Computed values

DFT-r2SCAN gives the V(O)^0 defect (site 2 of 3) in barite (barium sulfate) (periodic cell with 48 atoms) a theoretical widest gap near the Fermi level of 5.826 eV and a theoretical gap between filled and empty levels of 5.826 eV. DFT-r2SCAN gives Sr2BiVO6 (No. 36) a strongest Raman line of 845 cm-1, a strongest Raman line percent of area of 21, a strongest Raman line efficiency of 160 ×10⁻⁹ per cm per sr, a total Raman efficiency of 760 ×10⁻⁹ per cm per sr and a mean electronic permittivity of 3.64. r²SCAN+rVV10 predicts that NpO2(CO3) (No. 44) has a volume of 13.2 Å³ per atom. r²SCAN+D3(BJ)-ATM gives CsAuSe2O8 (No. 2) a hole mass (harmonic mean over directions) of 2.690 m_e. DFT-r2SCAN predicts that Sr2RhPt3Ge4 (No. 115) has a field gradient Vzz (Sr) of 1.66 ×10²¹ V/m², a field gradient's asymmetry (Sr) of 0.11, a quadrupole coupling size (Sr) of 12.2 MHz and a highest NQR line (Sr) of 2.04 MHz. r²SCAN+U predicts that CoPtF6 (R-3) (at 300 K) has a cubic forces at classical thermal displacements percent of harmonic of 17, a four phonon percent of heat carrying phonons scattering of 8 and a tunnelling percent of conductivity of 3. r²SCAN+rVV10 predicts that Ge35Sb16Se49 glass (at.%) (remark: a learned potential made the glass) has a density of 4.957 g/cm³, a Young's modulus of 26.896 GPa, a mean coordination of 2.897, a mean bond length of 2.535 Å and a formation energy of -0.115 eV/atom. DFT-HSE06 gives Ag5BiS5 (No. 12) a theoretical band gap of 0.00 eV. HSE06 + SOC gives electrons in InGaS3 (Cmc21) a Seebeck coefficient at 600 K (doping 1e+18 per cm³) of -406 μV/K, a Seebeck coefficient at 600 K (doping 1e+19 per cm³) of -216 μV/K and a Seebeck coefficient at 600 K (doping 1e+20 per cm³) of -85 μV/K. DFT-r2SCAN predicts that K2Mg2Si2O7 (No. 162) has an energy above hull of 12 meV/atom, a cohesive energy of 5.46 eV/atom and a density of 3.33 g/cm³. DFT-r2SCAN predicts that MgRhAs (No. 189) has an elastic constant (C11) of 226 GPa, an elastic constant (C12) of 94.7 GPa, an elastic constant (C13) of 85.2 GPa, an elastic constant (C33) of 209 GPa and an elastic constant (C44) of 21.0 GPa. PET-OMat-S (machine-learned potential) predicts that Al3P2As (No. 119) ((001)-plane biaxial strain: +0.5%) has an energy relative to the unstrained cell of 0.404 meV/atom and a mean in-plane stress, positive in tension of 0.592 GPa. r²SCAN+rVV10 with HSE06 band edges predicts that a PtGeSe(010)/tetragonal GeO2(110) stack has a valence offset (film less substrate) of 2.31 eV and a conduction offset (film less substrate) of -0.54 eV. DFT-r2SCAN predicts that Y2PdIn (P4/mmm) has a states at the Fermi level per eV per atom of its element (Y 4d) of 0.57, a states at the Fermi level per eV per atom of its element (Pd 4d) of 0.17, a states at the Fermi level per eV per atom of its element (In 5s) of 0.025 and a states at the Fermi level per eV per atom of its element (In 5p) of 0.38. DFT-PBEsol gives SrMg3SnN4 (No. 8) ((001)-plane biaxial strain: +2.25%) a lowest optical phonon at the zone centre (negative if imaginary) of 58.95 cm⁻¹. DFT-PBEsol predicts that Hf4Ir3Rh3 (Cmmm) (1 + 1 superlattice) has a volume of 16.4 Å³ per atom. r²SCAN+rVV10 predicts that HfNb2Te4Se2 (No. 156) has a band centre from the Fermi level (filled shells, Te 5p) of -2.63 eV, an electrons per atom (filled shells, Se 4p) of 4.5 and a band centre from the Fermi level (filled shells, Se 4p) of -3.03 eV. r²SCAN+rVV10 predicts that Sr3Au2Sb2 (C2/m) has a unscreened plasma energy of free electrons of 3.13 eV, a least unscreened plasma energy over polarisations of 1.50 eV, a lowest plasmon of 12.04 eV, a sunlight absorbed by an opaque piece of 58 %, a daylight through a 10 nm film of 41 % and a width of hyperbolic range of 0.57 eV. DFT-r2SCAN predicts that LaMgIn2 (No. 123) has an electrons per atom (filled shells, In 5p) of 2.2 and a band centre from the Fermi level (filled shells, In 5p) of -1.92 eV. DFT-r2SCAN gives Ta substituting for K in rhombohedral KNbO3 (R3m) (1 in 7) (remark: doubtful) a net spin moment of the cell of 1.942 μB. DFT-r2SCAN predicts that Ca2Ni3Cu (No. 166) has a plasma energy of 3.6 eV, a root mean square Fermi speed of 0.33 ×10⁶ m/s, a states of both spins at Fermi level of 0.72 per eV per atom, an electron phonon coupling lambda of 0.25, a transport electron phonon coupling of 0.26 and a phonon energy below which half of the transport coupling lies of 18 meV. DFT-PBEsol gives Ga2NP (No. 31) a lowest optical phonon at the zone centre (negative if imaginary) of 64.65 cm⁻¹. DFT-r2SCAN predicts that ADP (No. 122) has a density of 1.84 g/cm³. When NH6PO4 (I-42d) is measured, the density is 1804 kg/m³ (tetragonal, 298 K). r²SCAN+rVV10 predicts that LiUSnS4 (No. 74) has a sizes of spin moments (with spin-orbit coupling, U) of 1.54 μB and a net spin moment (with spin-orbit coupling) of 1.57 μB per formula unit. r²SCAN+rVV10 predicts that rhombohedral cesium germanium triiodide has a bulk over shear modulus of 1.54, a longitudinal sound speed of 2.37 km/s, a transverse sound speed of 1.40 km/s, a mean sound speed of 1.55 km/s, a Debye temperature of 133 K and a minimum lattice thermal conductivity of 0.24 W/(m K). DFT-r2SCAN gives Ca5Ir3O12 (No. 189) (T/K = 300) a median speed (heat carriers along the worst direction) of 2.4 km/s and a median lifetime (heat carriers along the worst direction) of 25 ps. r²SCAN+rVV10 predicts that Ga2SnSe3 (No. 160) has a theoretical Kane energy of the transition across the least direct gap of 2.48 eV. DFT-r2SCAN predicts that Ba3ZnIrO6 (C2/c) (at 300 K) has a frequency below which heat is carried (50%) of 43 cm-1 and a frequency below which heat is carried (90%) of 121 cm-1. r²SCAN+SOC gives ordered In0.75Al0.25As (No. 6) a volume of 26.9 Å³ per atom. DFT-r2SCAN predicts that Cd2Mg3STe4 (No. 160) has a theoretical smallest direct gap of 1.194 eV. DFT-r2SCAN predicts that Y2SiS5 (No. 14) has a hole mass (at 17° from a) of 1.1 m_e, a hole mass (along b) of 2.2 m_e and a hole mass (at 17° from the normal to the ab plane) of 5.2 m_e. DFT-r2SCAN predicts that Ta48Ti31Ni21 glass (at.%) (remark: a learned potential made the glass) has a harmonic heat capacity (500 K) of 0.214 J/(g K) and a harmonic heat capacity (600 K) of 0.216 J/(g K).